{"compound": "GaGeS", "space_group": "R-3m", "method": "r2SCAN+D4", "magnetic moment [μB per formula unit]": 0.00}
{"compound": "tetragonal Tm4Mn4Sn7", "space_group": "No. 139", "method": "r2SCAN", "remark": "4f moments left out", "total spin moment per formula unit [μB]": 0.00}
{"compound": "rhombohedral Li11Be2N5", "space_group": "No. 160", "method": "r2SCAN", "total spin moment per formula unit [μB]": 0.00}
{"compound": "tetragonal LiCaVO4", "space_group": "No. 82", "method": "r2SCAN", "total magnetic moment [μB per formula unit]": 0.00}
{"compound": "MgSc2O4", "space_group": "Fd-3m", "method": "r2SCAN", "magnetic moment per formula unit [μB]": 0.00}
{"compound": "Co3In2O8", "space_group": "C2/m", "method": "OFR2", "total spin moment [μB/formula unit]": 1.00}
{"compound": "monoclinic InV4Te8", "space_group": "No. 12", "method": "r2SCAN+rVV10", "remark": "the magnetic order is undecided", "net magnetic moment [μB per formula unit]": 7.17}
{"compound": "tetragonal NaSrZn2F8", "space_group": "No. 82", "method": "r2SCAN", "magnetic moment [μB per formula unit]": 1.00}
{"compound": "FePS", "space_group": "P21/c", "method": "r2SCAN", "total magnetic moment per formula unit [μB]": 0.00}
{"compound": "Mn5Fe3C4", "space_group": "Amm2", "method": "r2SCAN", "magnetic moment [μB per formula unit]": 0.00}
{"compound": "YCrMoN4", "space_group": "Cmcm", "method": "r2SCAN", "net magnetic moment [μB/formula unit]": 0.00}
{"compound": "trigonal Al2TiS4", "space_group": "No. 164", "method": "r2SCAN+rVV10", "remark": "the magnetic order is undecided", "magnetic moment per formula unit [μB]": 0.00}
{"compound": "orthorhombic Sr3CaFe4O8", "space_group": "No. 47", "method": "PBE+U", "net magnetic moment [μB per formula unit]": 0.00}
{"compound": "orthorhombic NaFe3AlSi", "space_group": "No. 71", "method": "PBE", "remark": "another spin order may be lower", "net magnetic moment [μB/formula unit]": 6.08}
{"compound": "triclinic WOI2", "space_group": "No. 2", "method": "HSE06+D3", "net moment [μB/formula unit]": 0.00}
{"compound": "cubic TiNiSb", "space_group": "No. 216", "method": "HSE06", "remark": "in its own antiferromagnetic order", "net moment [μB/formula unit]": 0.00}